Computed values

triclinic C7H5N3O6 (P-1); rVV10 (remark: doubtful: the cell isn't fully relaxed); electron band mass 3.97 m_e
hexagonal K2Be2PAs (P-6m2); LDA+SOC (remark: doubtful); electron band mass 0.28 m_e
monoclinic Ga2Se5 (C2/m), holes; r²SCAN + SOC; Seebeck coefficient at 900 K and a carrier concentration of 1e+18 cm⁻³ 710 uV/K; Seebeck coefficient at 900 K and a carrier concentration of 1e+19 cm⁻³ 514 uV/K; Seebeck coefficient at 900 K and a carrier concentration of 1e+20 cm⁻³ 318 uV/K; Seebeck coefficient at 900 K and a carrier concentration of 1e+21 cm⁻³ 140 uV/K
rhombohedral Ta2V3Si (R-3m); r²SCAN; colour parameter L* 81; a* value -3; CIE 1976 b* coordinate 3; C*ab 5
rhombohedral Y4NS2 (R-3m); r²SCAN; maximum spin moment within an atomic sphere 0.20 μ_B
monoclinic NaCuPO4 (P21/c); r²SCAN; electron effective mass along a direction 7° from [001] 5.2 m_e; electron effective mass along the b axis 24 m_e; conduction-band effective mass 7° off the bc-plane normal 44 m_e
monoclinic WTeSe (C2/m); r²SCAN+rVV10; D(EF) with spin-orbit interaction 0.23 per eV per atom
alpha-cristobalite germanium dioxide (P41212); PET-OMAD-S (machine-learned potential); GH 22.99 GPa; VRH Young's modulus 49.31 GPa; elastic constant C11 41.09 GPa; elastic constant C12 4.34 GPa; elastic constant C13 10.55 GPa; elastic constant C33 40.32 GPa; vs expt.: GeO2 (amorphous, glass): Young's modulus 43.3 GPa; GeO2 (amorphous, vitreous): shear modulus 18.1 GPa (298 K)
cubic Ca6ZrS8 (Fm-3m); r²SCAN + SOC; split-off energy Δso 0.098 eV; magnitude of the valence-band spin splitting 0.00 meV; VB spin-splitting coefficient α 0.00 eV Å; CB split-off energy 0.038 eV; CB spin splitting 0.00 meV
orthorhombic Ca2PdSi (Amm2); r²SCAN; real permittivity ε′ at 633 nm -2.0; imaginary part of the dielectric function at 633 nm 15
orthorhombic SrLaSi2 (Cmcm); r²SCAN; (ρλ)_max (worst transport axis) 59.6 ×10⁻¹⁶ Ω m²
triclinic RuSi4P4 (P1); r²SCAN; specific heat capacity at room temperature 0.537 J g⁻¹ K⁻¹
orthorhombic Hf3FeN (Cmcm); r²SCAN; Vzz(Fe) -4.42 ×10²¹ V/m²; asymmetry parameter of the electric field gradient at Fe 0.86; Vzz(N) 0.83 ×10²¹ V/m²; asymmetry parameter of the electric field gradient at N 0.36; N NQCC (absolute value) 0.413 MHz; position of the highest-frequency peak in the nitrogen NQR spectrum 0.346 MHz
hexagonal Ba2Mg2CuP3 (P63/mmc), T = 300 K; r²SCAN; percentage ratio of third-order to harmonic forces under classical thermal sampling 19; percent 4-phonon contribution to τ⁻¹ of heat-carrying phonons 7; coherence contribution to lattice thermal conductivity in percent 4
crystalline TiAlN2 on amorphous HfSiO4 with 4.5 O/nm² between them; r²SCAN (remark: a learned potential made the glass); electrode work function (WF) after interface cleavage 5.398 eV
MgZn2MoN4 (I-42m); r²SCAN; frequency of the most intense Raman mode 860 cm⁻¹; integrated intensity of the strongest Raman line as a percentage of the total 73; Raman efficiency dS/dΩ of the most intense line 1800 ×10⁻⁹ per cm per sr; total Raman scattering efficiency 2500 ×10⁻⁹ per cm per sr; average high-frequency dielectric constant ε∞ 6.45
cubic terbium arsenide (TbAs) (Fm-3m); r²SCAN; unscreened Drude plasma energy 2.03 eV; lowest plasmon energy 11.18 eV; solar absorptance of an opaque sample 63 %; daylight transmission at 10 nm thickness 41 %; average interband dielectric loss factor ε″ over the 800–2500 nm band 7.8
tetragonal Fe4PdPt5 (P4/mmm); r²SCAN; d ln M/d ln V 0.42; bulk modulus B 216 GPa
rhombohedral K3U2Se6 (R-3c); r²SCAN+rVV10; bulk modulus B0 25 GPa
cubic LaNiBi (F-43m); r²SCAN; electron Fröhlich coupling constant 0.153; electron-polaron binding energy Eb 2.5 meV; electron polaron effective mass 0.55 m_e; Fröhlich α (holes) 0.109; stabilisation energy of the hole polaron 1.8 meV; effective mass of the hole polaron 0.35 m_e
cubic HfZrMnIr (F-43m), neutral vacant Ir site, Ir-rich chemical potentials; r²SCAN; unrelaxed defect formation energy 3.70 eV
La4AuZn3 (P4/mmm); r²SCAN (remark: metallic, and in good metals electrons carry most of the heat); B/G 2.10; longitudinal wave speed cL 3.45 km s⁻¹; transverse speed of sound 1.86 km s⁻¹; Debye sound velocity vD 2.08 km s⁻¹; θD 208 K; κL,min 0.45 W m⁻¹ K⁻¹
ScFe2BP (I4mm); r²SCAN; magnetization M 0.95 μB per atom
orthorhombic B3N3H3Br3 (Pnma); r²SCAN+rVV10; 2p orbital population per B atom (occupied states) 1.4; VBM-referenced center of mass of the occupied B 2p partial DOS -3.63 eV; 2p orbital population per N atom (occupied states) 4.2; VBM-referenced center of mass of the occupied N 2p partial DOS -4.35 eV; 1s orbital population per H atom (occupied states) 0.5; VBM-referenced center of mass of the occupied H 1s partial DOS -6.10 eV